First-principles data

Crystal, Symmetry, Theory, Result
AgCu2S4Sb, I-42m, r²SCANh, cell volume 333.0 Å³; number of formula units Z 2
ZrS3, P21/m, MACE-MPA-0+D3(BJ) (machine-learned potential), volume of the unit cell (Z = 2) 165.9 Å³